Computed values

r²SCAN+rVV10 predicts that InGaP<sub>2</sub> (112) (P-4m2) [zincblende (110)] with an AuZn (110) (Pm-3m) overlayer (remark: this method failed a lab check: work of separation) has a work of separation of 1.49 J/m².

r²SCAN+rVV10 predicts that I4/mmm Bi2O2Te(101) on Fd-3m Ge(111) has a work of separation of 1.09 J/m² and a shortest distance across of 1.82 Å.

r²SCAN+rVV10 gives P-3m1 La2O2Se(01-11) on I-42d MgGeAs2(110) a work of separation of 0.698 J/m², a shortest distance across of 1.89 Å and an interface dipole of -1.43 eV.

r²SCAN+rVV10 predicts that sodium arsenide (0001) (P6<sub>3</sub>/mmc) with a niobium (110) (Im-3m) overlayer (remark: this method failed a lab check: work of separation) has a work of separation of 1.10 J/m².

r²SCAN+rVV10 gives a cadmium (0001)/Hf-terminated hafnium diboride (0001) stack a work of separation of 2.68 J/m², a work of adhesion (at most twice the metal's surface energy) of 0.92 J/m², a contact angle of 0 degrees and a spacing of 2.53 Å.

r²SCAN+rVV10 gives SrCuAs (10-10) (P6<sub>3</sub>/mmc) with a titanium aluminide (001) (P4/mmm) overlayer (remark: this method failed a lab check: work of separation) a work of separation of 2.11 J/m².

r²SCAN+rVV10 predicts that RuIn<sub>3</sub> (100) (P4<sub>2</sub>/mnm) with a tellurium dioxide (110) (P4<sub>1</sub>2<sub>1</sub>2) overlayer has a work of separation of 1.89 J/m², a shortest distance across of 2.16 Å and an interface dipole of -1.11 eV.

r²SCAN+rVV10 predicts that magnesium oxide (100) (Fm-3m) with a CoGa (110) (Pm-3m) overlayer (remark: this method failed a lab check: work of separation) has a work of separation of 0.599 J/m².

r²SCAN+rVV10 gives F-43m InP(110) on Fm-3m Cs2PbCl6(110) a work of separation of 0.785 J/m², a shortest distance across of 2.10 Å and an interface dipole of -0.532 eV.

r²SCAN+rVV10 predicts that boron nitride (100) (F-43m) with a lanthanum (100) (Fm-3m) overlayer, coincidence cell 2 (remark: this method failed a lab check: work of separation) has a work of separation of 3.71 J/m².

r²SCAN+rVV10 predicts that magnesium germanium phosphide (001) (I-42d) with a Nb<sub>3</sub>Au (100) (Pm-3n) overlayer (remark: this method failed a lab check: work of separation) has a work of separation of 3.18 J/m².

r²SCAN+rVV10 predicts that chromium antimonide (10-10) (P6<sub>3</sub>/mmc) with an aluminum (100) (Fm-3m) overlayer has a work of separation of 1.29 J/m², a shortest distance across of 2.69 Å and a contact potential of -0.704 eV.

r²SCAN+rVV10 gives lead zirconate (001) (Pbam) with a strontium zirconate (010) (Pnma) overlayer a work of separation of 2.76 J/m², a shortest distance across of 2.06 Å and an interface dipole of -1.29 eV.

r²SCAN+rVV10 predicts that an osmium (0001)/tungsten trioxide (−101) stack (remark: this method failed a lab check: a work of adhesion's change between two substrates) has a work of separation of 0.83 J/m², a work of adhesion (at most twice the metal's surface energy) of 0.83 J/m² and a contact angle of 141 degrees.

r²SCAN+rVV10 predicts that P-3m1 MgBr2(0001) on Fm-3m CaO(100) has a work of separation of 0.266 J/m², a shortest distance across of 3.26 Å and an interface dipole of -0.252 eV.

r²SCAN+rVV10 predicts that lead selenide (100) (Fm-3m) with a rubidium pentasulfide (001) (P2<sub>1</sub>2<sub>1</sub>2<sub>1</sub>) overlayer has a work of separation of 0.32 J/m², a shortest distance across of 3.08 Å and an interface dipole of -0.55 eV.